DFT-r2SCAN gives norsethite BaMgC2O6 (R-3c) a vibrational free energy at 50 K of 101 meV atom⁻¹, a vibrational free energy at 100 K of 99 meV atom⁻¹, a vibrational free energy at 200 K of 88 meV atom⁻¹, a vibrational free energy at 298 K of 71 meV atom⁻¹, a vibrational free energy at 600 K of -11 meV atom⁻¹ and a vibrational free energy at 1000 K of -169 meV atom⁻¹. DFT-r2SCAN predicts that Rb3Ta(O2)4 (I-42m) has a vibrational free energy at 50 K of 56 meV atom⁻¹, a vibrational free energy at 100 K of 52 meV atom⁻¹, a vibrational free energy at 200 K of 35 meV atom⁻¹, a vibrational free energy at 298 K of 10 meV atom⁻¹, a vibrational free energy at 600 K of -105 meV atom⁻¹ and a vibrational free energy at 1000 K of -313 meV atom⁻¹. DFT-r2SCAN gives WAl2Sr3O9 (P-3m1) a vibrational free energy at 50 K of 68 meV atom⁻¹, a vibrational free energy at 100 K of 66 meV atom⁻¹, a vibrational free energy at 200 K of 58 meV atom⁻¹, a vibrational free energy at 298 K of 42 meV atom⁻¹, a vibrational free energy at 600 K of -43 meV atom⁻¹ and a vibrational free energy at 1000 K of -210 meV atom⁻¹. DFT-r2SCAN gives AlNdBa2O5 (P21) a vibrational free energy at 50 K of 54 meV atom⁻¹, a vibrational free energy at 100 K of 50 meV atom⁻¹, a vibrational free energy at 200 K of 35 meV atom⁻¹, a vibrational free energy at 298 K of 12 meV atom⁻¹, a vibrational free energy at 600 K of -99 meV atom⁻¹ and a vibrational free energy at 1000 K of -302 meV atom⁻¹. DFT-r2SCAN gives PtAgTeO6 (C2/c) a vibrational free energy at 50 K of 69 meV atom⁻¹, a vibrational free energy at 100 K of 67 meV atom⁻¹, a vibrational free energy at 200 K of 57 meV atom⁻¹, a vibrational free energy at 298 K of 41 meV atom⁻¹, a vibrational free energy at 600 K of -45 meV atom⁻¹ and a vibrational free energy at 1000 K of -214 meV atom⁻¹. r2SCAN+rVV10 predicts that K6MnS4 (P63mc) has a vibrational free energy at 50 K of 26 meV atom⁻¹, a vibrational free energy at 100 K of 22 meV atom⁻¹, a vibrational free energy at 200 K of 0.0 meV atom⁻¹, a vibrational free energy at 298 K of -33 meV atom⁻¹, a vibrational free energy at 600 K of -177 meV atom⁻¹ and a vibrational free energy at 1000 K of -429 meV atom⁻¹. DFT-r2SCAN gives CuInF5 (C2/c) a vibrational free energy at 50 K of 49 meV atom⁻¹, a vibrational free energy at 100 K of 46 meV atom⁻¹, a vibrational free energy at 200 K of 32 meV atom⁻¹, a vibrational free energy at 298 K of 9 meV atom⁻¹, a vibrational free energy at 600 K of -100 meV atom⁻¹ and a vibrational free energy at 1000 K of -302 meV atom⁻¹. DFT-r2SCAN gives RuTbSr2O6 (P21/c) a vibrational free energy at 50 K of 56 meV atom⁻¹, a vibrational free energy at 100 K of 54 meV atom⁻¹, a vibrational free energy at 200 K of 42 meV atom⁻¹, a vibrational free energy at 298 K of 22 meV atom⁻¹, a vibrational free energy at 600 K of -78 meV atom⁻¹ and a vibrational free energy at 1000 K of -267 meV atom⁻¹. r2SCAN+rVV10 gives CH8BeF4LiNO (P21/c) a vibrational free energy at 50 K of 196 meV atom⁻¹, a vibrational free energy at 100 K of 195 meV atom⁻¹, a vibrational free energy at 200 K of 187 meV atom⁻¹, a vibrational free energy at 298 K of 176 meV atom⁻¹, a vibrational free energy at 600 K of 116 meV atom⁻¹ and a vibrational free energy at 1000 K of -3 meV atom⁻¹. DFT-r2SCAN gives GdO2H2Cl (P21/m) a vibrational free energy at 50 K of 136 meV atom⁻¹, a vibrational free energy at 100 K of 134 meV atom⁻¹, a vibrational free energy at 200 K of 124 meV atom⁻¹, a vibrational free energy at 298 K of 108 meV atom⁻¹, a vibrational free energy at 600 K of 26 meV atom⁻¹ and a vibrational free energy at 1000 K of -132 meV atom⁻¹. DFT-r2SCAN predicts that IrAlLaO6 (P-31c) has a vibrational free energy at 50 K of 71 meV atom⁻¹, a vibrational free energy at 100 K of 69 meV atom⁻¹, a vibrational free energy at 200 K of 60 meV atom⁻¹, a vibrational free energy at 298 K of 44 meV atom⁻¹, a vibrational free energy at 600 K of -40 meV atom⁻¹ and a vibrational free energy at 1000 K of -206 meV atom⁻¹. r2SCAN+rVV10 predicts that MgGa2TeSe3 (P1) has a vibrational free energy at 50 K of 29 meV atom⁻¹, a vibrational free energy at 100 K of 24 meV atom⁻¹, a vibrational free energy at 200 K of 3 meV atom⁻¹, a vibrational free energy at 298 K of -30 meV atom⁻¹, a vibrational free energy at 600 K of -172 meV atom⁻¹ and a vibrational free energy at 1000 K of -421 meV atom⁻¹. DFT-r2SCAN gives MAX-phase GaMo2C a vibrational free energy at 50 K of 50 meV atom⁻¹, a vibrational free energy at 100 K of 48 meV atom⁻¹, a vibrational free energy at 200 K of 35 meV atom⁻¹, a vibrational free energy at 298 K of 12 meV atom⁻¹, a vibrational free energy at 600 K of -95 meV atom⁻¹ and a vibrational free energy at 1000 K of -295 meV atom⁻¹. DFT-r2SCAN gives Ta2MgO6 (Pbcn) a vibrational free energy at 50 K of 73 meV atom⁻¹, a vibrational free energy at 100 K of 72 meV atom⁻¹, a vibrational free energy at 200 K of 64 meV atom⁻¹, a vibrational free energy at 298 K of 49 meV atom⁻¹, a vibrational free energy at 600 K of -31 meV atom⁻¹ and a vibrational free energy at 1000 K of -191 meV atom⁻¹. r2SCAN+rVV10 gives Cd3TeS2 (Fdd2) a vibrational free energy at 50 K of 26 meV atom⁻¹, a vibrational free energy at 100 K of 19 meV atom⁻¹, a vibrational free energy at 200 K of -6 meV atom⁻¹, a vibrational free energy at 298 K of -43 meV atom⁻¹, a vibrational free energy at 600 K of -198 meV atom⁻¹ and a vibrational free energy at 1000 K of -463 meV atom⁻¹. DFT-r2SCAN predicts that alpha-AlF3 has a vibrational free energy at 50 K of 72 meV atom⁻¹, a vibrational free energy at 100 K of 71 meV atom⁻¹, a vibrational free energy at 200 K of 65 meV atom⁻¹, a vibrational free energy at 298 K of 51 meV atom⁻¹, a vibrational free energy at 600 K of -25 meV atom⁻¹ and a vibrational free energy at 1000 K of -180 meV atom⁻¹.